Computed values

* In<sub>3</sub>Hg<sub>6</sub>Nb<sub>2</sub>Ta in Cmmm, #65: DFT (PBEsol) unit cell volume 516.2 Å³, number of formula units Z 2
* KVO<sub>6</sub>S in P2<sub>1</sub>/c, #14: r²SCAN+U unit cell volume (36 atoms) 575.3 Å³
* PbAgLu in P-62m, #189: r2SCAN meta-GGA unit cell volume 212.4 Å³, number of atoms in the cell 9
* ScNbO4 in P21212: r2SCAN meta-GGA unit cell volume 140.2 Å³, number of atoms in the cell 12
* Hg<sub>7</sub>Se<sub>6</sub>Te in R3m, #160: DFT (PBEsol) unit cell volume (hexagonal axes) 1251 Å³, number of formula units Z 3
* NbTa<sub>3</sub>Li<sub>4</sub>O<sub>12</sub> in Im-3m, #229: DFT (PBEsol) unit cell volume 481.7 Å³, number of formula units Z 2
* tetragonal SZO in I4/mcm, #140: PET-OMat-S (machine-learned potential) unit cell volume (Z = 4) 283.9 Å³
* NbTi<sub>2</sub>CN<sub>2</sub> in P3m1, #156: MS2 unit cell volume (Z = 1) 60.48 Å³, volume per atom 10.08 Å³
* Ni<sub>4</sub>Mn in I4/mmm, #139: PET-OMat-S (machine-learned potential) unit cell volume 107.9 Å³, number of formula units Z 2, volume per atom 10.79 Å³
* SnAg<sub>2</sub>Te<sub>2</sub> in R-3m, #166: HSEsol unit cell volume (hexagonal axes) 408.8 Å³, number of atoms in the cell 15
* MgLi<sub>2</sub>B<sub>4</sub> in R-3m, #166: rev-vdW-DF2 unit cell volume (hexagonal axes) 225.1 Å³, number of formula units Z 3
* AlIn<sub>3</sub>P<sub>3</sub>As in Pmm2, #25: r2SCAN meta-GGA unit cell volume 199.7 Å³, number of formula units Z 1
* ZnRe in R-3m, #166: r2SCAN meta-GGA unit cell volume (hexagonal axes) 173.0 Å³, number of formula units Z 6
* Al<sub>2</sub>In<sub>2</sub>NSb<sub>3</sub> in Amm2, #38: DFT-LDA unit cell volume (Z = 2) 426.1 Å³
* CrPd2 in P21/m: PET-OMat-S (machine-learned potential) unit cell volume 89.81 Å³, number of formula units Z 2
* TaCrMnC2P in P63mc: r2SCAN meta-GGA unit cell volume (Z = 2) 133.3 Å³
* CuTi in R-3m, #166: EAM (force field) (remark: doubtful: it relaxed to a cell whose proportions differ from the given one's by over 8%) unit cell volume (hexagonal axes, 6 atoms) 90.15 Å³
* PbRb<sub>2</sub>O<sub>3</sub> in Cmc2<sub>1</sub>, #36: r2SCAN meta-GGA unit cell volume 491.3 Å³, number of formula units Z 4
* AuAgBa<sub>2</sub> in Pmc2<sub>1</sub>, #26: r2SCAN meta-GGA unit cell volume 277.6 Å³, number of atoms in the cell 8
* WGe<sub>5</sub>C<sub>6</sub> in C222, #21: HSE06 hybrid DFT unit cell volume 295.6 Å³, number of formula units Z 2
* Hg<sub>2</sub>Cd<sub>4</sub>S<sub>4</sub>TeSe in P1, #1: HSE06 hybrid DFT unit cell volume (12 atoms) 331.9 Å³, volume per atom 27.66 Å³
* FeCs<sub>3</sub>O<sub>4</sub> in I4/mmm, #139: DFT (PBEsol) unit cell volume 353.0 Å³, number of formula units Z 2, volume per atom 22.06 Å³
* BeCu2GeSeS3 in Cm: SOGGA unit cell volume 277.7 Å³, number of formula units Z 2
* Ni<sub>3</sub>Ir<sub>3</sub>Ge<sub>2</sub>Si in P-62m, #189: r2SCAN meta-GGA unit cell volume 114.7 Å³, number of atoms in the cell 9, volume per atom 12.74 Å³